DFT (r2SCAN) predicts that Ni5As (C2/m) has an energy above hull of 63 meV/atom, a cohesive energy of 4.42 eV/atom, a states at Fermi level of 1.05 per eV per atom, an unenhanced Sommerfeld coefficient of 14.82 mJ/(mol K²) and a density of 9.23 g/cm³. PBEsol+DMFT predicts that TaMoC2 (P-6m2) (2 + 2 superlattice) has an electronic heat capacity coefficient γ of 3.452 mJ/(mol K²). DFT (r2SCAN) gives ThPa2Pu3P6 (C2/m) an energy above hull of 9 meV/atom, a cohesive energy of 5.62 eV/atom, a states at Fermi level of 0.58 per eV per atom, an unenhanced Sommerfeld coefficient of 16.3 mJ/(mol K²), a density of 9.59 g/cm³ and a formation energy with spin-orbit coupling of -1.576 eV/atom. PBEsol+DMFT gives Ca2HfVN4 (P2/m) an electronic heat capacity coefficient γ of 13.440 mJ/(mol K²). r2SCAN+rVV10 predicts that BaIn2As2 (P2/m) has a vibrational entropy (50 K) of 33.5 J/(mol K), a vibrational entropy (100 K) of 86.5 J/(mol K), a vibrational entropy (200 K) of 160.5 J/(mol K), a vibrational entropy (298 K) of 208.0 J/(mol K), a vibrational entropy (600 K) of 293.5 J/(mol K) and a vibrational entropy (1000 K) of 357.0 J/(mol K). DFT (r2SCAN) predicts that Ca2Pd3P3 (Immm) has an energy above hull of 0.0 meV/atom, a cohesive energy of 4.35 eV/atom, a states at Fermi level of 0.26 per eV per atom, an unenhanced Sommerfeld coefficient of 4.88 mJ/(mol K²) and a density of 5.74 g/cm³. DFT (r2SCAN) gives a-Zr65Ni35 (at.%) (remark: a learned potential made the glass) a states at Fermi level of 0.97 per eV per atom and a bare Sommerfeld coefficient of 2.8 ×10⁻⁴ k_B/K per atom. DFT (r2SCAN) predicts that CaMgPt2Ga (I-4m2) has an energy above hull of 50 meV/atom, a cohesive energy of 4.51 eV/atom, a states at Fermi level of 0.36 per eV per atom, an unenhanced Sommerfeld coefficient of 4.20 mJ/(mol K²), a density of 8.97 g/cm³ and a formation energy with spin-orbit coupling of -0.879 eV/atom.